CdAlSbTe [Cm, No. 8] by DFT (r2SCAN) => unit cell volume (8 atoms) 256.0 Å³
Si7Ge [P-43m] by PET-OMAD-S (machine-learned potential) => conventional cell volume 162.6 Å³, number of formula units Z 1, volume per atom 20.32 Å³
Ba2AlSiP [P21/m] by DFT (PBEsol) => volume of the unit cell (Z = 2) 313.0 Å³, volume per atom 31.30 Å³
Cd₃Zn₂STe₄ [R3m, No. 160] by DFT (r2SCAN) => unit cell volume (hexagonal axes) 918.3 Å³, number of atoms in the cell 30, volume per atom 30.61 Å³
LiFePO₄ [R3̄, No. 148] by DFT (PBE) (remark: not the ground state) => unit cell volume (hexagonal axes, 42 atoms) 492.0 Å³
Rb6HBr3Cl2 [C2/m] by r²SCAN+rVV10 => unit-cell volume (Z = 2) 871.9 Å³
FrKTe [Pnma, No. 62] by r²SCAN+rVV10 => unit cell volume (Z = 4) 550.6 Å³
Pb4Sn4Se2TeS5 [Immm] by PET-OMAD-S (machine-learned potential) => unit cell volume (32 atoms) 845.1 Å³
cotunnite-type TiO₂ by DFT (r2SCAN) => cell volume V (Z = 4) 102.4 Å³, volume per atom 8.530 Å³
Hf2C [P-3m1] by DFT (r2SCAN) => unit cell volume (Z = 1) 49.40 Å³, volume per atom 16.47 Å³
Rb₂Zn₃O₄ [C2/c, No. 15] by DFT (r2SCAN) => unit cell volume (36 atoms) 555.8 Å³
Ti2Mo2CN [Cmmm] by MACE-MPA-0 (machine-learned potential) => volume of the unit cell (Z = 2) 148.8 Å³
NbAs [I4₁md, No. 109] by DFT (PBEsol) => volume of the conventional unit cell (Z = 4) 137.2 Å³
Lu₃Rh₉Sn₃Si₂ [P6̄2m, No. 189] by DFT (r2SCAN) => conventional cell volume 280.7 Å³, number of formula units Z 1
Co₃Sn₂ [R3̄m, No. 166] by SevenNet-0 (machine-learned potential) => conventional cell volume (hexagonal axes, 30 atoms) 464.1 Å³
Y3ScO6 [R3] by r²SCAN+rVV10 => conventional cell volume (hexagonal axes) 408.9 Å³, number of atoms in the cell 30